Simulation summary

AgZnRhF6 [P-31c, #163], negative charge carriers (e⁻) by r²SCAN + SOC (remark: The electrons are so heavy that they may hop rather than move in bands, which the calculation assumes) → maximum PF/τ at 300 K 15 ×10¹⁰ W/(m K² s), maximum PF/τ at 900 K 16 ×10¹⁰ W/(m K² s)
SrSn4Te5 [Immm, #71], holes in the valence band by HSE06 + SOC → (PF/τ)_max (300 K, abs(S) ≥ 100 μV/K) 4.3 ×10¹⁰ W/(m K² s)
ordered Cd0.5Zn0.5S [Pmc21, #26], holes in the valence band by HSE06 + SOC → maximum PF/τ at 300 K 9.6 ×10¹⁰ W/(m K² s), maximum PF/τ at 600 K 30 ×10¹⁰ W/(m K² s), maximum PF/τ at 900 K 53 ×10¹⁰ W/(m K² s)
MgCd4Se5 [I-4], holes by HSE06 + SOC → maximum PF/τ at 300 K 7.2 ×10¹⁰ W/(m K² s), maximum PF/τ at 600 K 23 ×10¹⁰ W/(m K² s), maximum PF/τ at 900 K 40 ×10¹⁰ W/(m K² s)